Crystal & Theory & Result \\
\hline
tetragonal CoGa$_{3}$(001)/cubic CdSe(100) & r²SCAN+rVV10 & minimum interfacial distance 2.36 Å; interface dipole Δ -1.54 eV \\
orthorhombic MgTi$_{2}$O$_{5}$(001)/cubic Sc$_{4}$C$_{3}$(110) & r²SCAN+rVV10 & minimum interfacial distance 1.94 Å \\
hexagonal Nb$_{2}$AlC(0001)/trigonal SrSb$_{2}$O$_{6}$(11$\bar{2}$0) & r²SCAN+rVV10 & minimum interfacial distance 2.05 Å; interface dipole Δ 0.000788 eV \\
cubic ZrRu(110)/orthorhombic CaNb$_{2}$O$_{6}$(100) & r²SCAN+rVV10 & minimum interfacial distance 2.13 Å; interface dipole Δ 3.78 eV \\
tetragonal InGaSb$_{2}$(001) [zincblende (100)]/tetragonal CdSnAs$_{2}$(100), coincidence cell 3 & r²SCAN+rVV10 & minimum distance across the interface 2.43 Å \\
hexagonal MoN(11$\bar{2}$0)/hexagonal InGaO$_{3}$(0001) & r²SCAN+rVV10 & minimum interfacial distance 2.04 Å; interface dipole Δ -0.12 eV \\
I4/mmm WSi2(001) on P63mc GaN(10-10) & r²SCAN+rVV10 & minimum interfacial distance 1.82 Å; interface dipole Δ 0.489 eV \\
Im-3m W(110) on Immm RbO(011) & r²SCAN+rVV10 & minimum interfacial distance 3.60 Å; interface dipole Δ 3.15 eV \\